With HSE06 hybrid DFT, we obtain for Ag5SnP2Se8 (P1) (close pair) (remark: doubtful: it includes the strain energy of another functional's geometry) an interaction energy of the pair (negative for attraction) of -0.145 eV.
Calculations on VTaGe4 (C2/m, #12) with r2SCAN meta-GGA yield a field gradient Vzz (Ta) of -3.99 ×10²¹ V/m², a field gradient's asymmetry (Ta) of 0.69, a quadrupole coupling size (Ta) of 306 MHz, a highest NQR line (Ta) of 62.2 MHz, a field gradient Vzz (V) of -1.23 ×10²¹ V/m² and a field gradient's asymmetry (V) of 0.95.
With r²SCAN+rVV10, we obtain for WN(0001) on a BaCO3(100) substrate a shortest distance across of 1.98 Å and an interface dipole of 2.10 eV.
With r²SCAN+rVV10, we obtain for Pt2MnSe6 (C2/m, #12) a bulk modulus of 43 GPa.
With PET-OMat-S (machine-learned potential), we obtain for In6AgPdNi4 (P2/m, #10) a shear modulus (Hill average) of 38.15 GPa, a Young's modulus (Hill average) of 100.6 GPa, a Poisson's ratio (Hill average) of 0.318, a longitudinal speed of sound in a polycrystal of 4.169 km/s, a transverse speed of sound in a polycrystal of 2.152 km/s and an elastic Debye temperature of 268.3 K.
With r2SCAN meta-GGA, we obtain for the Mössbauer signal from 119Sn nuclei in Sn2PdMg4 (Cmmm, #65) an isomer shift against CaSnO3 or SnO2 (Sn) of 2.24 mm/s, a quadrupole splitting (Sn) of 1.36 mm/s, a field gradient Vzz (Sn) of -16.0 ×10²¹ V/m² and a field gradient's asymmetry (Sn) of 0.34.
Calculations on C15H17AgN2O2S (P-1, #2) with r²SCAN+rVV10 yield a shear modulus of 6.8 GPa, a Young's modulus of 17.3 GPa, a Poisson ratio of 0.27, a density of 1.81 g/cm³, a hydrostatic bulk modulus of 11.8 GPa and a universal anisotropy index of 2.0.
With r2SCAN meta-GGA, we obtain for a Pt5Ti3(011) slab (Ibam, #72) (terminated by a half-occupied layer of Pt, with a half-occupied layer of Pt and Pt beneath) a work function of 4.83 eV.
Calculations on PdNbTe5 (Cmcm, #63) with r²SCAN+rVV10 yield a bulk modulus of 35 GPa.
With r2SCAN meta-GGA, we obtain for MnCo2Ni8 (C2/m) a quadrupole coupling size (Co) of 19.2 MHz and a highest NQR line (Co) of 3.87 MHz.
With a hydrogen-like model (on r²SCAN's band mass), we obtain for a Mg_i center in 3C-SiC (F-43m, #216) (remark: a hydrogen-like estimate) a defect's donor level by DD-RSH-CAM, below the conduction-band bottom of 0.04 eV and a defect's deepest level by DD-RSH-CAM, from the nearer band edge of 0.17 eV.
With HSE06 hybrid DFT, we obtain for a N_O center in a-LaHfO (atomic ratio La:Hf:O = 18.2:18.2:63.6) (remark: this method failed its lab check; a learned potential made the glass) a standard deviation over sites of the transition level above valence band (+1/0) of 0.21 eV, a standard deviation over sites of the transition level above valence band (0/-1) of 0.42 eV and a standard deviation over sites of the transition level above valence band (+1/-1) of 0.17 eV.